Calculated properties

Task: estimate the PBEsol result for Sr2HfTiO6 (P4mm).
Answer: cell volume V 128.6 Å³, number of atoms in the cell 10 and volume per atom 12.86 Å³

Q: What does r2SCAN+rVV10 give for TlHoGeCl6 (P312)?
A: The cell volume V is 272.3 Å³ and the number of atoms in the cell is 9.

Q: What does revPBE give for monoclinic Co3PdGeSi3 (Pm)?
A: The cell volume V is 105.3 Å³ and the number of formula units Z is 1.

Task: estimate the PET-OMat-S (machine-learned potential) result for AuCu3-type LaBi3.
Answer: cell volume V (Z = 1) 126.6 Å³ and volume per atom 31.65 Å³

Task: estimate the LDA result for triclinic Sn3STe3Se2 (P1).
Answer: cell volume V (Z = 1) 240.1 Å³

Task: estimate the GFN1-xTB (tight binding) result for alpha-Sn (Fd-3m).
Answer: cell volume V (8 atoms) 275.4 Å³

Task: estimate the r2SCAN result for monoclinic Ag2In2Te3S (C2).
Answer: cell volume V 502.1 Å³ and number of formula units Z 2

Q: What does r2SCAN give for monoclinic Sc5S7 (C2/m)?
A: The cell volume V (Z = 2) is 463.0 Å³.